DFT results

Calculations on YNiRuGe2 (space group I-4m2) with r²SCAN yield a shear modulus of 71.8 GPa, a Young's modulus of 184 GPa, a Poisson ratio of 0.28, a density of 7.84 g/cm³, a hydrostatic bulk modulus of 140 GPa and a universal anisotropy index of 0.22.
Calculations on YScV2Ge2 (space group I4mm) with r²SCAN yield a shear modulus of 60 GPa and a Young's modulus of 148 GPa.
Calculations on MgHfPt4Si2 (space group Amm2) with r²SCAN yield a shear modulus of 68.9 GPa, a Young's modulus of 185 GPa, a Poisson ratio of 0.34, a density of 13.7 g/cm³, a hydrostatic bulk modulus of 190 GPa and a universal anisotropy index of 1.3.
With r2SCAN+rVV10, we obtain for Hf2CuSi2PSe (space group P4/nmm) a shear modulus of 77 GPa and a Young's modulus of 188 GPa.
Calculations on Nd3Tb3CrSbTe (space group P-6) with PBEsol yield a shear modulus of 31 GPa and a Young's modulus of 78 GPa.
Calculations on Gd2Ge2O7 (space group P-1) with r²SCAN yield a shear modulus of 43.5 GPa, a Young's modulus of 116 GPa, a Poisson ratio of 0.34, a density of 6.56 g/cm³, a hydrostatic bulk modulus of 116 GPa and a universal anisotropy index of 1.3. In the lab, Gd2Ge2O7 (phase not stated) shows a density of 6.7 g/cm³.
Calculations on La2MnNi3Ge4 (space group P-4m2) with r²SCAN yield a shear modulus of 55.6 GPa, a Young's modulus of 142 GPa, a Poisson ratio of 0.28, a density of 7.50 g/cm³, a hydrostatic bulk modulus of 108 GPa and a universal anisotropy index of 0.40.
Calculations on VMn2Zn (space group P4/mmm) with r²SCAN yield a shear modulus of 79.3 GPa, a Young's modulus of 189 GPa, a Poisson ratio of 0.19, a density of 6.68 g/cm³, a hydrostatic bulk modulus of 102 GPa and a universal anisotropy index of 0.65.
With r²SCAN, we obtain for La6InBi (space group P4/mmm) a shear modulus of 21.7 GPa, a Young's modulus of 55.2 GPa, a Poisson ratio of 0.27, a density of 7.33 g/cm³, a hydrostatic bulk modulus of 40.5 GPa and a universal anisotropy index of 0.54.
Calculations on Ti4GaAlO2 (space group P-6m2) with r²SCAN yield a shear modulus of 101 GPa, a Young's modulus of 254 GPa, a Poisson ratio of 0.25, a density of 5.21 g/cm³, a hydrostatic bulk modulus of 169 GPa and a universal anisotropy index of 0.09.
With r2SCAN+rVV10, we obtain for BaTaNbS6 (space group P3) a shear modulus of 13.3 GPa, a Young's modulus of 35.2 GPa, a Poisson ratio of 0.32, a density of 4.57 g/cm³, a hydrostatic bulk modulus of 28.8 GPa and a universal anisotropy index of 4.2.
With r²SCAN, we obtain for LiCl·H2O (space group Cmcm) a shear modulus of 16.6 GPa, a Young's modulus of 42.1 GPa, a Poisson ratio of 0.27, a density of 1.81 g/cm³, a hydrostatic bulk modulus of 29.7 GPa and a universal anisotropy index of 0.19. Experimentally, LiCl(H2O) (tetragonal, P42/nmc) has a density of 1.78 g/cm³.
With r²SCAN, we obtain for NiRhZnAl (space group F-43m) a shear modulus of 43.2 GPa, a Young's modulus of 120 GPa, a Poisson ratio of 0.39, a density of 8.42 g/cm³, a hydrostatic bulk modulus of 189 GPa and a universal anisotropy index of 17.
With r²SCAN, we obtain for Sr2Zn2As3 (space group C2/m) a shear modulus of 36.8 GPa, a Young's modulus of 90.3 GPa, a Poisson ratio of 0.23, a density of 5.25 g/cm³, a hydrostatic bulk modulus of 54.5 GPa and a universal anisotropy index of 0.20.
Calculations on NbFe4Au (space group F-43m) with r²SCAN yield a shear modulus of 77.7 GPa, a Young's modulus of 201 GPa, a Poisson ratio of 0.29, a density of 10.5 g/cm³, a hydrostatic bulk modulus of 162 GPa and a universal anisotropy index of 0.97.
Calculations on RhSF (space group P3m1) with r2SCAN+rVV10 yield a shear modulus of 34.8 GPa, a Young's modulus of 87.2 GPa, a Poisson ratio of 0.25, a density of 5.71 g/cm³, a hydrostatic bulk modulus of 42.8 GPa and a universal anisotropy index of 3.9.
Calculations on TaIr2Zn (space group I4/mmm) with r²SCAN yield a shear modulus of 113 GPa, a Young's modulus of 298 GPa, a Poisson ratio of 0.32, a density of 17.7 g/cm³, a hydrostatic bulk modulus of 273 GPa and a universal anisotropy index of 0.72.
With r²SCAN, we obtain for Sc3PtSi3 (space group Pnma) a shear modulus of 82.0 GPa, a Young's modulus of 203 GPa, a Poisson ratio of 0.24, a density of 5.71 g/cm³ and a hydrostatic bulk modulus of 128 GPa.
Calculations on C10H15N5O2 (space group P-1) with r2SCAN+rVV10 yield a shear modulus of 6.1 GPa, a Young's modulus of 15.8 GPa, a Poisson ratio of 0.29, a density of 1.45 g/cm³, a hydrostatic bulk modulus of 11.6 GPa and a universal anisotropy index of 1.4.
Calculations on Zn2NiV3O8 (space group C2) with r2SCAN+U yield a shear modulus of 59.9 GPa, a Young's modulus of 162 GPa, a Poisson ratio of 0.35, a density of 5.33 g/cm³, a hydrostatic bulk modulus of 185 GPa and a universal anisotropy index of 0.57.
Calculations on HoBe13 (space group Fm-3c) with r²SCAN yield a shear modulus of 133 GPa, a Young's modulus of 288 GPa, a Poisson ratio of 0.08, a density of 3.57 g/cm³, a hydrostatic bulk modulus of 115 GPa and a universal anisotropy index of 0.03. Experiment gives it a density of 3.51 g/cm³ (X-ray density).
Calculations on Ba2Pd5Au5 (space group Pmmm) with r²SCAN yield a shear modulus of 43.4 GPa, a Young's modulus of 114 GPa, a Poisson ratio of 0.32, a density of 11.9 g/cm³, a hydrostatic bulk modulus of 103 GPa and a universal anisotropy index of 0.20.
Calculations on Sc2Zr8O19 (space group P-4m2) with r²SCAN yield a shear modulus of 83.9 GPa, a Young's modulus of 222 GPa, a Poisson ratio of 0.32, a density of 5.66 g/cm³, a hydrostatic bulk modulus of 203 GPa and a universal anisotropy index of 2.2.
With r2SCAN+rVV10, we obtain for Ag2MnP2S6 (space group C2/c) a shear modulus of 17.9 GPa, a Young's modulus of 47.0 GPa, a Poisson ratio of 0.32, a density of 3.85 g/cm³, a hydrostatic bulk modulus of 35.3 GPa and a universal anisotropy index of 3.7.